DFT results

BN (F-43m) by PET-OMat-S (machine-learned potential) -> unit cell volume 47.55 Å³, number of atoms in the cell 8, volume per atom 5.944 Å³
Hf2Sr5N6 (C2/m) by DFT-r2SCAN -> unit cell volume (26 atoms) 502.6 Å³
SnCsBr3 (R-3m) by DFT-PBE -> unit cell volume (hexagonal axes, 15 atoms) 613.9 Å³, volume per atom 40.93 Å³
NiMnS2 (R-3m) by DFT-PBEsol (remark: doubtful) -> unit cell volume (hexagonal axes) 168.3 Å³, number of formula units Z 3
GaFe6Te6 (Fmmm) by DFT-r2SCAN -> unit cell volume 1447 Å³, number of formula units Z 4
K4SnGeSe2Te2 (Pm) by PET-OMat-S+D3(BJ) (machine-learned potential) -> unit cell volume (10 atoms) 367.1 Å³, volume per atom 36.71 Å³
In4AuAg2 (C2/m) by DFT-PBEsol -> unit cell volume 314.3 Å³, number of atoms in the cell 14, volume per atom 22.45 Å³
B2NSb (P3m1) by DFT-r2SCAN -> unit cell volume 48.53 Å³, number of formula units Z 1
α-KHF2 by HSEsol -> unit cell volume (16 atoms) 210.4 Å³
GaRbF4 (P4/mmm) by PET-MAD-S 1.6 (machine-learned potential) -> unit cell volume (6 atoms) 91.94 Å³
GeSiH6Br2 (Pc) by r²SCAN+D4 -> unit cell volume 348.4 Å³, number of atoms in the cell 20, volume per atom 17.42 Å³
PbHfO4 (Pmmm) by DFT (LDA) -> unit cell volume 156.5 Å³, number of formula units Z 2
SnSr4O6 (R-3c) by DFT-r2SCAN -> unit cell volume (hexagonal axes) 1021 Å³, number of atoms in the cell 66, volume per atom 15.47 Å³
Tc2YO8 (P-3m1) by r²SCAN+rVV10 -> unit cell volume (Z = 1) 163.6 Å³
CGe2Si5 (P3m1) by PET-OMat-S (machine-learned potential) -> unit cell volume (8 atoms) 150.2 Å³, volume per atom 18.78 Å³
LiTlSnBr4 (P21/m) by r²SCAN+rVV10 -> unit cell volume (14 atoms) 419.2 Å³
Nb3CaO6 (Immm) by r²SCAN+rVV10 -> unit cell volume (Z = 4) 483.6 Å³, volume per atom 12.09 Å³
SnAlNb12Sb2 (Fm-3) by DFT-r2SCAN -> unit cell volume 1169 Å³, number of formula units Z 4, volume per atom 18.26 Å³
In2SbSe (P4/mmm) by SCAN -> unit cell volume (4 atoms) 104.3 Å³
MgY2Cd (P4mm) by PET-OMat-S (machine-learned potential) -> unit cell volume 109.4 Å³, number of formula units Z 1
Al5Ni4Ta (P4/mmm) by SevenNet-0 (machine-learned potential) -> unit cell volume 129.9 Å³, number of formula units Z 1
WSi2 (Pnma) by DFT (LDA) -> unit cell volume 165.5 Å³, number of atoms in the cell 12, volume per atom 13.79 Å³
BeGeAs2 (R3m) by DFT-PBEsol -> unit cell volume (hexagonal axes, Z = 3) 237.1 Å³
TiTe (P-6m2) by OFR2 -> unit cell volume 41.55 Å³, number of atoms in the cell 2
PtTiSi (Pnma) by DFT-r2SCAN -> unit cell volume (12 atoms) 177.0 Å³, volume per atom 14.75 Å³
Al3InS4 (P6_3mc) by r²SCAN+D3(BJ) -> unit cell volume (16 atoms) 362.7 Å³
Cu7Ag2NiPt2 (Pmm2) by DFT (LDA) -> unit cell volume 148.7 Å³, number of formula units Z 1
2H-Ge by PET-OMat-S (machine-learned potential) -> unit cell volume 95.85 Å³, number of atoms in the cell 4
Ti2GaCuSe6 (P4/mmm) by DFT-PBE -> unit cell volume (Z = 1) 243.8 Å³
Zn2AuTa (Fm-3m) by DFT-r2SCAN -> unit cell volume 248.0 Å³, number of atoms in the cell 16
CuIr5La8 (I-4) by DFT-r2SCAN -> unit cell volume (Z = 2) 736.1 Å³, volume per atom 26.29 Å³
Cd2Mg2SeTe3 (R3m) by PET-OMAD-S (machine-learned potential) -> unit cell volume (hexagonal axes) 768.6 Å³, number of atoms in the cell 24